Crystal	Symmetry	Method	Result
orthorhombic Be3WN4	Pmn2_1	r2SCAN meta-GGA	field gradient Vzz (W) 9.39 ×10²¹ V/m²; field gradient's asymmetry (W) 0.22
orthorhombic RaGdCuSe3	Cmcm	r²SCAN+rVV10	field gradient Vzz (Cu) -1.06 ×10²¹ V/m²; field gradient's asymmetry (Cu) 0.31; quadrupole coupling size (Cu) 5.66 MHz; highest NQR line (Cu) 2.88 MHz
rhombohedral La3Co2Ni7	R-3m	r2SCAN meta-GGA	field gradient Vzz (Co) -1.06 ×10²¹ V/m²; field gradient's asymmetry (Co) 0.00; quadrupole coupling size (Co) 10.8 MHz; highest NQR line (Co) 2.32 MHz
monoclinic C17H10F5FeNO	P2_1	r²SCAN+rVV10	field gradient Vzz (O) 15.0 ×10²¹ V/m²; field gradient's asymmetry (O) 0.79; quadrupole coupling size (O) 9.30 MHz; highest NQR line (O) 2.54 MHz
tetragonal RuPd8	I4/mmm	r2SCAN meta-GGA	field gradient Vzz (Ru) -0.40 ×10²¹ V/m²; field gradient's asymmetry (Ru) 0.00; quadrupole coupling size (Ru) 4.41 MHz; highest NQR line (Ru) 1.32 MHz
orthorhombic ZrTaAl2	Pnma	r2SCAN meta-GGA	field gradient Vzz (Zr) 7.56 ×10²¹ V/m²; field gradient's asymmetry (Zr) 0.32; quadrupole coupling size (Zr) 32.2 MHz; highest NQR line (Zr) 9.47 MHz; field gradient Vzz (Ta) -10.4 ×10²¹ V/m²; field gradient's asymmetry (Ta) 0.01
Ni3SnSe4	C2	r2SCAN meta-GGA	field gradient Vzz (Sn) 0.80 ×10²¹ V/m²; field gradient's asymmetry (Sn) 0.72
C8H6Br2I3S6	Cmcm	r²SCAN+rVV10	field gradient Vzz (Br) 85.4 ×10²¹ V/m²; field gradient's asymmetry (Br) 0.09; quadrupole coupling size (Br) 637 MHz; highest NQR line (Br) 319 MHz